{"compound": "MgCd₄SeTe₄", "space_group": "Cm, #8", "method": "PBEsol", "cell volume V [Å³]": 653.9, "number of formula units Z": 2}
{"compound": "CuAu-ordered CuInS₂", "space_group": "P4̄m2, #115", "method": "LDA", "cell volume V [Å³]": 80.40, "number of atoms in the cell": 4, "volume per atom [Å³]": 20.10}
{"compound": "NiCrO4", "space_group": "Pnma", "method": "PBEsol", "cell volume V (Z = 4) [Å³]": 269.0}
{"compound": "In2Ga2N3As", "space_group": "Pmm2", "method": "r2SCAN", "cell volume V [Å³]": 127.0, "number of atoms in the cell": 8}
{"compound": "2H-GaSb", "method": "PBEsol", "cell volume V (Z = 2) [Å³]": 114.0}
{"compound": "LaEuPd₂As₂", "space_group": "P3̄m1, #164", "method": "r2SCAN", "cell volume V [Å³]": 134.0, "number of formula units Z": 1}
{"compound": "niccolite (NiAs)", "method": "revPBE", "cell volume V [Å³]": 59.55, "number of atoms in the cell": 4, "volume per atom [Å³]": 14.89}
{"compound": "Ca₃Ni₂Zn₂Sb₄", "space_group": "P3̄m1, #164", "method": "r2SCAN", "cell volume V (Z = 1) [Å³]": 262.4}
{"compound": "Pd₂NiSi₄", "space_group": "R3̄m, #166", "method": "PBEsol", "cell volume V (hexagonal axes, 21 atoms) [Å³]": 306.7}
{"compound": "Rb₂InH₅", "space_group": "P4/mmm, #123", "method": "HSE06", "cell volume V (Z = 1) [Å³]": 159.1, "volume per atom [Å³]": 19.88}
{"compound": "LiCO₂Br", "space_group": "Pmmn, #59", "method": "r2SCAN+rVV10", "cell volume V (10 atoms) [Å³]": 172.3, "volume per atom [Å³]": 17.23}
{"compound": "Y₂ZnSe₄ spinel", "method": "PBEsol", "cell volume V [Å³]": 1461, "number of atoms in the cell": 56, "volume per atom [Å³]": 26.10}
{"compound": "AcOCl", "space_group": "P4/nmm, #129", "method": "PBEsol", "cell volume V (Z = 2) [Å³]": 124.7, "volume per atom [Å³]": 20.78}
{"compound": "TiVCo₂Si₂", "space_group": "P2₁/m, #11", "method": "PBEsol", "cell volume V (12 atoms) [Å³]": 146.5}
{"compound": "MnSe", "space_group": "Cmc2₁, #36", "method": "PBEsol+U", "cell volume V (8 atoms) [Å³]": 205.2, "volume per atom [Å³]": 25.66}
{"compound": "IrCu₅", "space_group": "Cmmm, #65", "method": "PBEsol", "cell volume V (Z = 2) [Å³]": 142.7, "volume per atom [Å³]": 11.89}
{"compound": "Sr₂ZrTiO₆", "space_group": "I4/m, #87", "method": "rigid-ion Morse (force field)", "cell volume V (20 atoms) [Å³]": 261.9}
{"compound": "AgNiPd2O6", "space_group": "C2/m", "method": "r2SCAN", "cell volume V [Å³]": 262.8, "number of atoms in the cell": 20}
{"compound": "Cs₂KNpF₆", "space_group": "R3̄m, #166", "method": "r2SCAN+U", "cell volume V (hexagonal axes) [Å³]": 682.5, "number of atoms in the cell": 30, "volume per atom [Å³]": 22.75}
{"compound": "Cs₂ReCl₆", "space_group": "Fm3̄m, #225", "method": "r2SCAN+rVV10", "cell volume V (Z = 4) [Å³]": 1051}
{"compound": "CsAgCl2", "space_group": "C2/c", "method": "r2SCAN", "cell volume V [Å³]": 517.4, "number of formula units Z": 4}
{"compound": "CaGaSiH", "space_group": "P3m1, #156", "method": "PBE", "cell volume V (Z = 1) [Å³]": 69.21}
{"compound": "CsTi₆GaSi₉Te₂", "space_group": "P4̄m2, #115", "method": "r2SCAN+rVV10", "cell volume V (19 atoms) [Å³]": 329.7}
{"compound": "LiMnAsO₅", "space_group": "P1̄, #2", "method": "PBE+U", "cell volume V (Z = 2) [Å³]": 174.7}